r2SCAN predicts that TmNi4B (space group P6/mmm) has an occupation n_5d per Tm atom of 2.2, a centroid of the occupied Tm 5d PDOS (EF = 0) of -3.09 eV, an occupation n_3d per Ni atom of 8.8, a centroid of the occupied Ni 3d PDOS (EF = 0) of -2.20 eV, an occupation n_2p per B atom of 2.7 and a centroid of the occupied B 2p PDOS (EF = 0) of -4.62 eV. r2SCAN predicts that Sc10Si3As3 (space group P-62m, No. 189) has an occupation n_4p per As atom of 4.0 and a centroid of the occupied As 4p PDOS (EF = 0) of -3.78 eV. r2SCAN gives RuV2Ta3 (space group P4/mmm, No. 123) an occupation n_5d per Ta atom of 4.0, a centroid of the occupied Ta 5d PDOS (EF = 0) of -2.23 eV, an occupation n_3d per V atom of 4.0, a centroid of the occupied V 3d PDOS (EF = 0) of -1.32 eV, an occupation n_4d per Ru atom of 7.3 and a centroid of the occupied Ru 4d PDOS (EF = 0) of -3.23 eV. r²SCAN+rVV10 gives K3Os(SO2)(CN)4·H2O (space group P-1, No. 2) an occupation n_3p per K atom of 6.0, a potassium 3p band centre (filled states only, valence band top at zero) of -12.16 eV, an occupation n_5d per Os atom of 6.8, an osmium 5d band centre (filled states only, valence band top at zero) of -2.94 eV, an occupation n_2p per C atom of 2.5 and a carbon 2p band centre (filled states only, valence band top at zero) of -3.98 eV. r2SCAN predicts that Zn6Au3Rh (space group P21/m, No. 11) has an occupation n_4d per Rh atom of 8.9, a centroid of the occupied Rh 4d PDOS (EF = 0) of -2.41 eV, an occupation n_5d per Au atom of 9.8, a centroid of the occupied Au 5d PDOS (EF = 0) of -5.22 eV, an occupation n_3d per Zn atom of 10 and a centroid of the occupied Zn 3d PDOS (EF = 0) of -7.78 eV. r2SCAN gives VRbCs2O4 (space group P21/m, No. 11) an occupation n_2p per O atom of 5.0 and an oxygen 2p band centre (filled states only, valence band top at zero) of -1.25 eV. r2SCAN predicts that Na3InV2O8 (space group C2/m) has an occupation n_5s per In atom of 0.5, an indium 5s band centre (filled states only, valence band top at zero) of -5.01 eV, an occupation n_5p per In atom of 0.7, an indium 5p band centre (filled states only, valence band top at zero) of -3.43 eV, an occupation n_3d per V atom of 3.0 and a vanadium 3d band centre (filled states only, valence band top at zero) of -2.89 eV. r²SCAN+U predicts that RbNpTiO5 (space group C2/c) has an occupation n_3d per Ti atom of 2.0, a titanium 3d band centre (filled states only, valence band top at zero) of -3.25 eV, an occupation n_2p per O atom of 4.8 and an oxygen 2p band centre (filled states only, valence band top at zero) of -2.78 eV. r2SCAN predicts that PdLa4Ge (space group Pmmn, No. 59) has an occupation n_5d per La atom of 2.3, a centroid of the occupied La 5d PDOS (EF = 0) of -1.55 eV, an occupation n_4f per La atom of 0.2, a centroid of the occupied La 4f PDOS (EF = 0) of -1.38 eV, an occupation n_4d per Pd atom of 9.1 and a centroid of the occupied Pd 4d PDOS (EF = 0) of -3.39 eV. r²SCAN+rVV10 gives C13H19NO (space group Cc, No. 9) an occupation n_2p per C atom of 3.0, a carbon 2p band centre (filled states only, valence band top at zero) of -4.21 eV, an occupation n_1s per H atom of 0.7, a hydrogen 1s band centre (filled states only, valence band top at zero) of -4.79 eV, an occupation n_2p per O atom of 4.8 and an oxygen 2p band centre (filled states only, valence band top at zero) of -3.12 eV. r2SCAN predicts that monoclinic SiP2O7 (space group P21/c) has an occupation n_3p per Si atom of 1.0, a silicon 3p band centre (filled states only, valence band top at zero) of -7.13 eV, an occupation n_3p per P atom of 1.1, a phosphorus 3p band centre (filled states only, valence band top at zero) of -5.99 eV, an occupation n_2p per O atom of 5.1 and an oxygen 2p band centre (filled states only, valence band top at zero) of -3.24 eV. r2SCAN predicts that NpCeSr2N4 (space group P2/m, No. 10) has an occupation n_5d per Ce atom of 1.7, a cerium 5d band centre (filled states only, valence band top at zero) of -2.83 eV, an occupation n_4f per Ce atom of 0.9, a cerium 4f band centre (filled states only, valence band top at zero) of -1.80 eV, an occupation n_6d per Np atom of 1.7 and a neptunium 6d band centre (filled states only, valence band top at zero) of -2.90 eV. r²SCAN+rVV10 gives C6H5ClIN (space group P212121, No. 19) an occupation n_2p per C atom of 2.7, a carbon 2p band centre (filled states only, valence band top at zero) of -5.28 eV, an occupation n_1s per H atom of 0.6, a hydrogen 1s band centre (filled states only, valence band top at zero) of -6.79 eV, an occupation n_2p per N atom of 4.1 and a nitrogen 2p band centre (filled states only, valence band top at zero) of -5.77 eV. r2SCAN predicts that Sn2PtPd2Rh (space group Pmc21, No. 26) has an occupation n_5s per Sn atom of 1.3, a centroid of the occupied Sn 5s PDOS (EF = 0) of -8.45 eV, an occupation n_5p per Sn atom of 2.6 and a centroid of the occupied Sn 5p PDOS (EF = 0) of -4.30 eV. r²SCAN+rVV10 gives Hf(H2PO4)(PO4)·2H2O (space group P21) an occupation n_5d per Hf atom of 1.7, a hafnium 5d band centre (filled states only, valence band top at zero) of -3.89 eV, an occupation n_1s per H atom of 0.4, a hydrogen 1s band centre (filled states only, valence band top at zero) of -6.63 eV, an occupation n_3p per P atom of 1.0 and a phosphorus 3p band centre (filled states only, valence band top at zero) of -5.21 eV. r2SCAN predicts that Ca2NiRhGe2 (space group P-4m2) has an occupation n_3d per Ni atom of 8.9, a centroid of the occupied Ni 3d PDOS (EF = 0) of -2.21 eV, an occupation n_4d per Rh atom of 8.5, a centroid of the occupied Rh 4d PDOS (EF = 0) of -2.99 eV, an occupation n_4s per Ge atom of 1.6 and a centroid of the occupied Ge 4s PDOS (EF = 0) of -9.05 eV. r2SCAN predicts that ZnIr4Ti5 (space group P4/mmm, No. 123) has an occupation n_3d per Ti atom of 2.9, a centroid of the occupied Ti 3d PDOS (EF = 0) of -2.83 eV, an occupation n_5d per Ir atom of 8.0, a centroid of the occupied Ir 5d PDOS (EF = 0) of -3.86 eV, an occupation n_3d per Zn atom of 9.9 and a centroid of the occupied Zn 3d PDOS (EF = 0) of -7.59 eV. r²SCAN+U predicts that W3KCl9 (space group P-31m, No. 162) has an occupation n_3p per K atom of 6.0, a potassium 3p band centre (filled states only, valence band top at zero) of -12.65 eV, an occupation n_5d per W atom of 4.5, a tungsten 5d band centre (filled states only, valence band top at zero) of -2.89 eV, an occupation n_3p per Cl atom of 5.4 and a chlorine 3p band centre (filled states only, valence band top at zero) of -2.97 eV. r²SCAN+rVV10 predicts that BeZnTe2 (space group P-4m2, No. 115) has an occupation n_3d per Zn atom of 10, a zinc 3d band centre (filled states only, valence band top at zero) of -6.99 eV, an occupation n_5s per Te atom of 1.6, a tellurium 5s band centre (filled states only, valence band top at zero) of -11.31 eV, an occupation n_5p per Te atom of 4.6 and a tellurium 5p band centre (filled states only, valence band top at zero) of -2.73 eV. r²SCAN+rVV10 gives Tl3AtBr2 (space group Immm, No. 71) an occupation n_6s per Tl atom of 2.0, a thallium 6s band centre (filled states only, valence band top at zero) of -4.39 eV, an occupation n_6p per Tl atom of 0.9, an occupation n_6p per At atom of 5.1, an astatine 6p band centre (filled states only, valence band top at zero) of -1.67 eV and an occupation n_4p per Br atom of 5.4. r2SCAN predicts that Eu2K5Si4O13F (space group P21/m, No. 11) has an occupation n_3p per Si atom of 0.9, a silicon 3p band centre (filled states only, valence band top at zero) of -4.22 eV, an occupation n_2p per O atom of 5.1, an oxygen 2p band centre (filled states only, valence band top at zero) of -2.55 eV, an occupation n_2p per F atom of 5.7 and a fluorine 2p band centre (filled states only, valence band top at zero) of -3.55 eV. r²SCAN+rVV10 predicts that ZrHSeCl (space group R3m, No. 160) has an occupation n_3p per Cl atom of 5.3 and a chlorine 3p band centre (filled states only, valence band top at zero) of -4.50 eV. r2SCAN gives AuPd2Si4 (space group R-3m, No. 166) an occupation n_4d per Pd atom of 9.2, a centroid of the occupied Pd 4d PDOS (EF = 0) of -4.89 eV, an occupation n_5d per Au atom of 9.5, a centroid of the occupied Au 5d PDOS (EF = 0) of -5.71 eV, an occupation n_3p per Si atom of 2.7 and a centroid of the occupied Si 3p PDOS (EF = 0) of -4.17 eV. r2SCAN gives Mg2ScCSb (space group P4/mmm, No. 123) an occupation n_3d per Sc atom of 1.9, a centroid of the occupied Sc 3d PDOS (EF = 0) of -2.67 eV, an occupation n_2p per C atom of 4.1, a centroid of the occupied C 2p PDOS (EF = 0) of -2.23 eV, an occupation n_5s per Sb atom of 1.7 and a centroid of the occupied Sb 5s PDOS (EF = 0) of -9.73 eV. r²SCAN+rVV10 gives K3I2Br (space group P-3m1, No. 164) an occupation n_3p per K atom of 6.0, a potassium 3p band centre (filled states only, valence band top at zero) of -12.24 eV, an occupation n_5p per I atom of 5.7, an iodine 5p band centre (filled states only, valence band top at zero) of -0.57 eV, an occupation n_4p per Br atom of 5.8 and a bromine 4p band centre (filled states only, valence band top at zero) of -1.24 eV. r²SCAN+rVV10 gives Cu2TlBrCl2 (space group P21/m, No. 11) an occupation n_6s per Tl atom of 2.0, a thallium 6s band centre (filled states only, valence band top at zero) of -4.35 eV, an occupation n_6p per Tl atom of 0.8, an occupation n_3d per Cu atom of 9.8, a copper 3d band centre (filled states only, valence band top at zero) of -1.10 eV and an occupation n_4p per Br atom of 5.4. r2SCAN predicts that AuRh2Pu (space group P4/mmm, No. 123) has an occupation n_6d per Pu atom of 2.8, a centroid of the occupied Pu 6d PDOS (EF = 0) of -3.23 eV, an occupation n_5f per Pu atom of 5.1, a centroid of the occupied Pu 5f PDOS (EF = 0) of -1.54 eV, an occupation n_4d per Rh atom of 8.3 and a centroid of the occupied Rh 4d PDOS (EF = 0) of -2.13 eV. r2SCAN predicts that Ga5Cu2La (space group Immm, No. 71) has an occupation n_5d per La atom of 2.2, a centroid of the occupied La 5d PDOS (EF = 0) of -2.74 eV, an occupation n_4f per La atom of 0.2, a centroid of the occupied La 4f PDOS (EF = 0) of -1.58 eV, an occupation n_3d per Cu atom of 9.7 and a centroid of the occupied Cu 3d PDOS (EF = 0) of -3.98 eV. r2SCAN predicts that Sn3CuNi4La2 (space group P-4m2, No. 115) has an occupation n_5d per La atom of 2.2, a centroid of the occupied La 5d PDOS (EF = 0) of -2.36 eV, an occupation n_4f per La atom of 0.2, a centroid of the occupied La 4f PDOS (EF = 0) of -1.62 eV, an occupation n_3d per Ni atom of 8.9 and a centroid of the occupied Ni 3d PDOS (EF = 0) of -1.61 eV. r2SCAN predicts that Sc2ZrCu3 (space group Cmmm) has an occupation n_3d per Sc atom of 1.9, a centroid of the occupied Sc 3d PDOS (EF = 0) of -1.94 eV, an occupation n_4d per Zr atom of 3.3, a centroid of the occupied Zr 4d PDOS (EF = 0) of -2.02 eV, an occupation n_3d per Cu atom of 9.7 and a centroid of the occupied Cu 3d PDOS (EF = 0) of -3.39 eV. r2SCAN predicts that VMoAl (space group Cmcm) has an occupation n_3d per V atom of 3.9, a centroid of the occupied V 3d PDOS (EF = 0) of -1.70 eV, an occupation n_4d per Mo atom of 5.4, a centroid of the occupied Mo 4d PDOS (EF = 0) of -2.33 eV, an occupation n_3p per Al atom of 2.3 and a centroid of the occupied Al 3p PDOS (EF = 0) of -3.36 eV. r2SCAN gives Zn6Rh5Mg (space group Immm, No. 71) an occupation n_4d per Rh atom of 8.8, a centroid of the occupied Rh 4d PDOS (EF = 0) of -2.07 eV, an occupation n_3d per Zn atom of 10 and a centroid of the occupied Zn 3d PDOS (EF = 0) of -7.00 eV.